First-principles data

Within r2SCAN+rVV10, CoCl2 (P-3m1) is found to have a volume of the conventional unit cell of 61.35 Å³ and a number of formula units Z of 1.

Within r2SCAN+SOC, V4GaGeC2 (P-6m2) is found to have a conventional cell volume (Z = 1) of 94.04 Å³.

Within PET-MAD-S 1.6+D3(BJ) (machine-learned potential), In3GaSe4 (P1) (remark: doubtful: it relaxed to a cell whose proportions differ from the given one's by over 8%) is found to have a conventional cell volume of 210.9 Å³, a number of atoms in the cell of 8 and a volume per atom of 26.36 Å³.

K2TlS2 (Cmc21) was studied in r2SCAN+rVV10, where its unit cell volume equals 583.8 Å³ and its number of formula units Z equals 4.

Within r2SCAN-L, NaAg2Tl3S6 (C2/m) is found to have a volume of the conventional unit cell (Z = 2) of 516.1 Å³.

Na2TlPSe4 (I-42m) was studied in AM05, where its unit cell volume (16 atoms) equals 459.0 Å³.

Cs3RbAu4 (Im-3m) was studied in r2SCAN, where its unit cell volume equals 607.4 Å³ and its number of formula units Z equals 2.

CoFe4Ni3 (C2) was studied in MEAM (force field), where its unit cell volume equals 183.9 Å³ and its number of formula units Z equals 2.

Within r2SCAN, Ti2Fe2IrPdAl2 (P-4m2) is found to have a unit cell volume of 107.9 Å³ and a number of formula units Z of 1.

Within HSE06, K2CdGeSe4 (I-42m) is found to have a unit cell volume of 454.0 Å³ and a number of atoms in the cell of 16.

Ti2Co2Cu2InAl (P-4m2) was studied in r2SCAN, where its volume of the unit cell equals 107.9 Å³, its number of formula units Z equals 1 and its volume per atom equals 13.49 Å³.

Within optB88-vdW, ordered W0.5Mo0.5Se2 (P-6m2) is found to have a unit cell volume of 129.1 Å³, a number of atoms in the cell of 6 and a volume per atom of 21.52 Å³.

ZrTiSi2O8 (C222) was studied in r2SCAN, where its unit-cell volume equals 256.6 Å³ and its number of formula units Z equals 2.

Within r2SCAN, TaSi2 (I4/mmm) is found to have a unit cell volume of 87.00 Å³ and a number of atoms in the cell of 6.

Within r2SCAN, Fe14NiIr (Cmmm) is found to have a unit-cell volume of 382.1 Å³ and a number of atoms in the cell of 32.

Within r2SCAN+rVV10, Zn5Si28P4 (P2/m) is found to have a unit-cell volume (74 atoms) of 1545 Å³.